Computed values

Compound  Symmetry  Case  Method  Remark  Result
Hf2VS4Se2  No. 12  -  PBEsol+DMFT  -  electronic heat capacity coefficient γ 40.860 mJ/(mol K²)
amorphous Ni53Ir29N13Si5  -  -  DFT (r2SCAN)  a learned potential made the glass  states at Fermi level 0.97 per eV per atom; bare Sommerfeld coefficient 2.8 ×10⁻⁴ k_B/K per atom
La12Co6Pd  No. 204  -  DFT (r2SCAN)  -  energy above hull 100 meV/atom; cohesive energy 4.24 eV/atom; states at Fermi level 0.90 per eV per atom; unenhanced Sommerfeld coefficient 40.3 mJ/(mol K²); density 6.88 g/cm³
TiVMoZn  P4mm  -  DFT (r2SCAN)  -  energy above hull 55 meV/atom; cohesive energy 4.26 eV/atom; states at Fermi level 0.80 per eV per atom; unenhanced Sommerfeld coefficient 7.56 mJ/(mol K²); density 7.28 g/cm³
Rh2Ni2Mg3In  No. 69  (100) in-plane biaxial strain of -3%  PBEsol+DMFT  -  electronic heat capacity coefficient γ 6.880 mJ/(mol K²)
ZrRu2SiGe  No. 59  2/2 SL  PBEsol+DMFT  -  electronic heat capacity coefficient γ 5.490 mJ/(mol K²)
ScPdGa  No. 62  -  DFT (r2SCAN)  -  isochoric heat capacity (50 K) 24.0 J/(mol K); isochoric heat capacity (100 K) 50.4 J/(mol K); isochoric heat capacity (200 K) 66.9 J/(mol K); isochoric heat capacity (298 K) 71.1 J/(mol K); isochoric heat capacity (600 K) 73.8 J/(mol K); isochoric heat capacity (1000 K) 74.4 J/(mol K)
Hf3ZrC2  No. 166  -  DFT (r2SCAN)  -  energy above hull 44 meV/atom; cohesive energy 7.40 eV/atom; states at Fermi level 0.57 per eV per atom; unenhanced Sommerfeld coefficient 7.98 mJ/(mol K²); density 10.87 g/cm³; formation energy with spin-orbit coupling -0.733 eV/atom
Y2RuGe  No. 11  -  DFT (r2SCAN)  -  energy above hull 70 meV/atom; cohesive energy 5.26 eV/atom; states at Fermi level 0.46 per eV per atom; unenhanced Sommerfeld coefficient 4.36 mJ/(mol K²); density 6.56 g/cm³
alpha-Zr2N2S  -  -  PET-OMAD-S (machine-learned potential)  -  entropy at 298.15 K 95.60 J/(mol K)
La2MgPd3Al4  No. 115  -  DFT (r2SCAN)  -  energy above hull 72 meV/atom; cohesive energy 4.34 eV/atom; states at Fermi level 0.73 per eV per atom; unenhanced Sommerfeld coefficient 17.2 mJ/(mol K²); density 5.88 g/cm³
CoCu3  No. 129  -  PBEsol+DMFT  -  electronic heat capacity coefficient γ 26.016 mJ/(mol K²)